Calculated properties

compound & symmetry & theory & remark & magnetic moment [μB per formula unit] \\
\hline
ScW2Ge & Pmma & r²SCAN & - & 0.00 \\
Ba3Fe2PbSe9 & P-3m1 & HSE06 & another spin order may be lower & 6.54 \\
CeIrAsN & P4/nmm & r²SCAN & - & 0.00 \\
HfCoIrSi2 & Cmme & PBEsol & - & 0.21 \\
Li4Be3ZnSb4 & I-42m & r²SCAN & - & 0.00 \\
YTa7O19 & P-6c2 & r²SCAN & - & 0.00 \\
BaYMn4P4 & P4/mmm & PBEsol+SOC & other calculations of this phase find no net moment & 5.19 \\
Fe3As & Pm-3n & HSE06 & - & 8.88 \\
Ga2V3O8 & C2/c & r2SCAN+U & - & 1.00 \\
cesium trivanadate (CsV3O8) & P2_1/m & r2SCAN+rVV10 & - & 0.00 \\
copper manganite (CuMn2O4) & I4_1/amd & r²SCAN & - & 0.00 \\
CsFeAlH6 & P312 & r2SCAN+rVV10 & - & 0.00 \\